Formula  Space group  Method  Result
orthorhombic LuAgSe2  No. 19  DFT-r2SCAN  avg. on-site spring constant k of Ag 38 N/m; avg. on-site spring constant k of Lu 107 N/m; avg. on-site spring constant k of Se 102 N/m
trigonal SrZnNiF6  No. 163  r2SCAN+U  avg. on-site spring constant k of Sr 121 N/m; avg. on-site spring constant k of Zn 186 N/m; avg. on-site spring constant k of Ni 247 N/m; avg. on-site spring constant k of F 103 N/m
BaAl2S4  I422  r2SCAN+rVV10  avg. on-site spring constant k of Ba 65 N/m; avg. on-site spring constant k of Al 219 N/m; avg. on-site spring constant k of S 143 N/m
B20 NiSi  -  DFT-r2SCAN  avg. on-site spring constant k of Ni 121 N/m; avg. on-site spring constant k of Si 157 N/m
monoclinic Ta2V2C3  No. 12  DFT-r2SCAN  avg. on-site spring constant k of Ta 289 N/m; avg. on-site spring constant k of V 284 N/m; avg. on-site spring constant k of C 299 N/m
tetragonal NdBi2O4Cl  No. 123  DFT-r2SCAN  avg. on-site spring constant k of Nd 206 N/m; avg. on-site spring constant k of Bi 204 N/m; avg. on-site spring constant k of O 149 N/m; avg. on-site spring constant k of Cl 27 N/m
tetragonal Nd2NiO4  No. 138  r2SCAN+U  avg. on-site spring constant k of Nd 203 N/m; avg. on-site spring constant k of Ni 279 N/m; avg. on-site spring constant k of O 157 N/m
tetragonal EuBi2O4I  No. 123  DFT-r2SCAN  avg. on-site spring constant k of Eu 192 N/m; avg. on-site spring constant k of Bi 190 N/m; avg. on-site spring constant k of O 137 N/m; avg. on-site spring constant k of I 41 N/m
trigonal SrVTeO6  No. 163  DFT-r2SCAN  avg. on-site spring constant k of Sr 88 N/m; avg. on-site spring constant k of V 381 N/m; avg. on-site spring constant k of Te 706 N/m; avg. on-site spring constant k of O 222 N/m
tetragonal Nb4O5  No. 137  DFT-r2SCAN  avg. on-site spring constant k of Nb 343 N/m; avg. on-site spring constant k of O 213 N/m
cubic Lu3Au3Sb4  No. 220  DFT-r2SCAN  avg. on-site spring constant k of Lu 74 N/m; avg. on-site spring constant k of Au 119 N/m; avg. on-site spring constant k of Sb 119 N/m
monoclinic CaLa2TiO6  No. 14  DFT-r2SCAN  avg. on-site spring constant k of Ca 188 N/m; avg. on-site spring constant k of La 178 N/m; avg. on-site spring constant k of Ti 303 N/m; avg. on-site spring constant k of O 152 N/m
rhombohedral CuInF6  No. 148  DFT-r2SCAN  avg. on-site spring constant k of Cu 399 N/m; avg. on-site spring constant k of In 311 N/m; avg. on-site spring constant k of F 134 N/m
orthorhombic LaFeO3  No. 62  r2SCAN+U  avg. on-site spring constant k of La 174 N/m; avg. on-site spring constant k of Fe 248 N/m; avg. on-site spring constant k of O 156 N/m
monoclinic CaMg2Ga2N4  No. 8  DFT-r2SCAN  avg. on-site spring constant k of Ca 95 N/m; avg. on-site spring constant k of Mg 195 N/m; avg. on-site spring constant k of Ga 279 N/m; avg. on-site spring constant k of N 228 N/m
CaSO3  P21/c  DFT-r2SCAN  avg. on-site spring constant k of Ca 115 N/m; avg. on-site spring constant k of S 746 N/m; avg. on-site spring constant k of O 281 N/m